First-principles data

With DFT (r2SCAN), we obtain for Na5CuO2Te (P4/mmm) a Pugh's ratio B/G of 2.13, a longitudinal sound velocity vL of 4.37 km/s, a transverse acoustic velocity of 2.35 km/s, an average sound speed v_avg of 2.62 km/s, a Debye temperature TD of 285 K and a theoretical minimum κL of 0.68 W m⁻¹ K⁻¹.

With DFT (r2SCAN), we obtain for β-Pd2As (remark: metallic, and in good metals electrons carry most of the heat) a Pugh's ratio B/G of 10.2, a longitudinal sound velocity vL of 4.12 km/s, a transverse acoustic velocity of 1.21 km/s, an average sound speed v_avg of 1.38 km/s, a Debye temperature TD of 164 K and a theoretical minimum κL of 0.58 W m⁻¹ K⁻¹.

Calculations on BaZnSe2O6 (P2_1/c) with DFT (r2SCAN) yield a Pugh's ratio B/G of 1.77, a longitudinal sound velocity vL of 3.45 km/s, a transverse acoustic velocity of 1.96 km/s, an average sound speed v_avg of 2.18 km/s, a Debye temperature TD of 255 K and a theoretical minimum κL of 0.63 W m⁻¹ K⁻¹.

Calculations on intermetallic Sr2YAg2 (P4/mbm) with DFT (r2SCAN) (remark: metallic, and in good metals electrons carry most of the heat) yield a Pugh's ratio B/G of 2.46, a longitudinal sound velocity vL of 3.29 km/s, a transverse acoustic velocity of 1.69 km/s, an average sound speed v_avg of 1.89 km/s, a Debye temperature TD of 178 K and a theoretical minimum κL of 0.37 W m⁻¹ K⁻¹.

Calculations on SrCaVF6 (strontium calcium vanadium fluoride) (P-31c) with r2SCAN+U yield a Pugh's ratio B/G of 2.88, a longitudinal sound velocity vL of 5.21 km/s, a transverse acoustic velocity of 2.54 km/s, an average sound speed v_avg of 2.85 km/s, a Debye temperature TD of 338 K and a theoretical minimum κL of 0.91 W m⁻¹ K⁻¹.

Calculations on W2FeB2 (tungsten iron boride) (Immm) with DFT (r2SCAN) (remark: metallic, and in good metals electrons carry most of the heat) yield a Pugh's ratio B/G of 1.60, a longitudinal sound velocity vL of 6.40 km/s, a transverse acoustic velocity of 3.74 km/s, an average sound speed v_avg of 4.15 km/s, a Debye temperature TD of 567 K and a theoretical minimum κL of 1.6 W m⁻¹ K⁻¹.

Calculations on YPt2B2 (yttrium platinum boride) (C2/c) with DFT (r2SCAN) (remark: metallic, and in good metals electrons carry most of the heat) yield a Pugh's ratio B/G of 2.95, a longitudinal sound velocity vL of 4.82 km/s, a transverse acoustic velocity of 2.33 km/s, an average sound speed v_avg of 2.62 km/s, a Debye temperature TD of 320 K and a theoretical minimum κL of 0.89 W m⁻¹ K⁻¹.

With DFT (r2SCAN), we obtain for TbIrGe2 (terbium iridium germanide) (Immm) (remark: metallic, and in good metals electrons carry most of the heat) a Pugh's ratio B/G of 2.18, a longitudinal sound velocity vL of 4.47 km/s, a transverse acoustic velocity of 2.39 km/s, an average sound speed v_avg of 2.67 km/s, a Debye temperature TD of 298 K and a theoretical minimum κL of 0.72 W m⁻¹ K⁻¹.